Formula	Symmetry	Case	Theory	Remark	Result
Zr3NbC4	R-3m	substitutional S on the C site (next to 6 Zr), 1 in 16	WC	-	density of states within about 0.4 eV of the Fermi level 0.250 states/eV per atom
rock-salt NbC	-	-	DFT-LDA	-	density of states within about 0.4 eV of the Fermi level 0.347 states/eV per atom
corundum-type Ti2O3	R-3c	-	DFT (PBEsol)	doubtful	density of states within about 0.4 eV of the Fermi level 0.466 states/eV per atom
RuAgO3	Fd-3m	-	DFT-LDA	-	density of states within about 0.4 eV of the Fermi level 0.768 states/eV per atom
YCu	Pm-3m	-	DFT (r2SCAN)	-	density of states within about 0.4 eV of the Fermi level 0.598 states/eV per atom
fcc Ag	-	-	DFT (r2SCAN)	-	density of states within about 0.4 eV of the Fermi level 0.264 states/eV per atom
MoGeSi	Pnma	neutral Si vacancy, 24-atom cell	DFT (PBEsol)	-	density of states within about 0.4 eV of the Fermi level 0.413 states/eV per atom
NbWS4	P-6m2	-	rev-vdW-DF2	-	density of states within about 0.4 eV of the Fermi level 0.363 states/eV per atom
Cu2Se	Cmcm	substitutional As on the Se site, 6.25% As	DFT (r2SCAN)	-	density of states within about 0.4 eV of the Fermi level 0.089 states/eV per atom
Mo5B6	Cmmm	+3% biaxial strain in the (010) plane	DFT-LDA	-	density of states within about 0.4 eV of the Fermi level 0.447 states/eV per atom
FeCoNi	I4mm	neutral Ni vacancy, 27-atom cell	DFT (PBE)	-	density of states within about 0.4 eV of the Fermi level 1.109 states/eV per atom; spin polarisation near the Fermi level -63.44 %; net spin moment of the cell 44.37 μB; largest spin moment on one atom 2.689 μB
Zr3Mn3Bi2	R32	spins ferromagnetic	DFT (PBE)	-	density of states within about 0.4 eV of the Fermi level 1.016 states/eV per atom; spin polarisation near the Fermi level -13.35 %; largest spin moment on one atom 2.739 μB
V6As5P	P-62m	at 3 GPa	DFT (PBE)	-	density of states within about 0.4 eV of the Fermi level 0.667 states/eV per atom
AgSe	F-43m	neutral antisite Ag on the Se sublattice, 32-atom cell	PBE+D4	-	density of states within about 0.4 eV of the Fermi level 0.726 states/eV per atom
TiAl	P-3m1	2 + 2 superlattice	DFT (r2SCAN)	-	density of states within about 0.4 eV of the Fermi level 0.726 states/eV per atom; Drude plasma energy (mean over directions) 4.511 eV; Drude plasma energy (in the basal plane) 5.227 eV; Drude plasma energy (along c) 2.532 eV; resistivity times mean free path, ρλ (mean over directions) 11.15 10⁻¹⁶ Ω m²; resistivity times mean free path, ρλ (in the basal plane) 8.409 10⁻¹⁶ Ω m²
B1 YS	-	-	DFT-LDA	-	density of states within about 0.4 eV of the Fermi level 0.404 states/eV per atom
RhCoCuNi	Pmm2	-	DFT (r2SCAN)	-	density of states within about 0.4 eV of the Fermi level 0.981 states/eV per atom; spin polarisation near the Fermi level -63.87 %; largest spin moment on one atom 2.147 μB
MnNiP	Pnma	-	DFT (PBE)	-	density of states within about 0.4 eV of the Fermi level 0.584 states/eV per atom; spin polarisation near the Fermi level -43.85 %; largest spin moment on one atom 2.343 μB
Ta8CoNi3	P422	-	DFT (PBEsol)	-	density of states within about 0.4 eV of the Fermi level 0.914 states/eV per atom
Hf5TiN6	P4/mmm	-	WC	-	density of states within about 0.4 eV of the Fermi level 0.332 states/eV per atom
pyrite-type OsS2	Pa-3	-	WC	doubtful	density of states within about 0.4 eV of the Fermi level 0.067 states/eV per atom
pyrite-type CuS2	-	-	DFT (PBE)	-	density of states within about 0.4 eV of the Fermi level 0.516 states/eV per atom
Ru2AlSi	P4/mmm	-	optB88-vdW	-	density of states within about 0.4 eV of the Fermi level 0.376 states/eV per atom
AgPb3	Pm-3m	-	DFT (PBE)	-	density of states within about 0.4 eV of the Fermi level 0.419 states/eV per atom
PtCuAl3	P-3m1	substitutional Pb on the Al site (next to 6 Al, 1 Cu and 4 Pt), 1 in 18	DFT (PBEsol)	-	density of states within about 0.4 eV of the Fermi level 0.231 states/eV per atom
IrCoSi2	Pmc21	-	DFT (PBEsol)	-	density of states within about 0.4 eV of the Fermi level 0.427 states/eV per atom
PdNi2GeSi2	P4mm	at 4 GPa	r2SCAN+SOC	-	density of states within about 0.4 eV of the Fermi level 0.269 states/eV per atom
AlGa3N2P2	P3m1	under +2.4% of biaxial strain in the (0001) plane	r2SCAN+D4	-	density of states within about 0.4 eV of the Fermi level 0.049 states/eV per atom
Ta3Ti2V2C7	R-3m	+1.5% biaxial strain in the (11-20) plane	DFT (r2SCAN)	-	density of states within about 0.4 eV of the Fermi level 0.345 states/eV per atom
TaTi2B6	R-3m	-	DFT (r2SCAN)	-	density of states within about 0.4 eV of the Fermi level 0.203 states/eV per atom
LaSnPb2	P4/mmm	-	WC	-	density of states within about 0.4 eV of the Fermi level 0.590 states/eV per atom; shear modulus (Hill average) 24.89 GPa; Young's modulus (Hill average) 65.13 GPa; highest zone-centre vibration of the computed cell 135.7 cm⁻¹; energy of mixing from LaPb3 and LaSn3 in the Pm-3m structure 6.923 meV/atom; Poisson's ratio (Hill average) 0.308
Ba10InAl10Bi	Pmm2	substitutional Y on the Ba site (next to 6 Al, 7 Ba, 2 Bi and 1 In), 10% Y	r2SCAN+rVV10	-	density of states within about 0.4 eV of the Fermi level 0.470 states/eV per atom